Crystal & Symmetry & Theory & Result \\
\hline
CsTcCl6 & R-3 & r2SCAN+rVV10 & unit cell volume (hexagonal axes, Z = 3) 639.4 Å³; volume per atom 26.64 Å³ \\
CTe2 & Cmce & optB88-vdW & unit-cell volume 415.4 Å³; number of atoms in the cell 12 \\
LuMg$_{2}$ & P4/nmm & PBE & unit-cell volume 149.6 Å³; number of formula units Z 2 \\
BeCdSn$_{2}$P$_{4}$ & I-4 & vdW-DF3-opt1 & unit cell volume 356.6 Å³; number of formula units Z 2; volume per atom 22.29 Å³ \\